Computed values

[DFT-HSE06] CrPdNi4 in F-43m, No. 216 (remark: not the ground state): volume of the unit cell (24 atoms) = 301.5 Å³
[DFT-PBEsol] TiRh4ZnInGa in I-4m2, No. 119: volume of the unit cell (Z = 4) = 455.4 Å³
[SevenNet-0 (machine-learned potential)] Mg2ZnO3 in Ama2: volume of the unit cell = 360.7 Å³, number of formula units Z = 4, volume per atom = 15.03 Å³
[DFT-r2SCAN] Sc2Mg2IrIn6 in P4/mmm, No. 123: volume of the unit cell = 239.0 Å³, number of atoms in the cell = 11
[DFT-HSE06] Zr2ZnO in Cmcm, No. 63: volume of the unit cell = 246.5 Å³, number of formula units Z = 4
[DFT (LDA)] MoAsF in R3m, No. 160: volume of the unit cell (hexagonal axes) = 140.3 Å³, number of atoms in the cell = 9
[DFT-r2SCAN] GaTi4Se8 in F-43m, No. 216: volume of the unit cell (52 atoms) = 1155 Å³
[EAM (force field)] TaFe in Pm-3m, No. 221: volume of the unit cell = 27.69 Å³, number of atoms in the cell = 2
[DFT-r2SCAN] tantalum nitride in P-62m, No. 189: volume of the unit cell = 68.16 Å³, number of atoms in the cell = 6
[DFT-r2SCAN] Ca3Ga2Si2 in Immm, No. 71: volume of the unit cell = 329.4 Å³, number of atoms in the cell = 14
[SCAN+rVV10] ZnAlGaSe3Te in P1, No. 1 (remark: doubtful: the cell isn't fully relaxed): volume of the unit cell (7 atoms) = 177.7 Å³
[DFT-PBE] platinum diarsenide in Pa-3, No. 205: volume of the unit cell = 223.8 Å³, number of formula units Z = 4, volume per atom = 18.65 Å³
[DFT-r2SCAN] silver gallium sulfide in P-4m2, No. 115: volume of the unit cell (4 atoms) = 85.64 Å³
[DFT-PBEsol] PdCu5 in P-62m: volume of the unit cell = 71.69 Å³, number of atoms in the cell = 6
[PET-OMAD-S (machine-learned potential)] Pb2Sn2Se2TeS in Cm, No. 8: volume of the unit cell = 445.1 Å³, number of formula units Z = 2
[DFT-PBEsol] Sc2InC MAX phase: volume of the unit cell = 144.4 Å³, number of formula units Z = 2, volume per atom = 18.05 Å³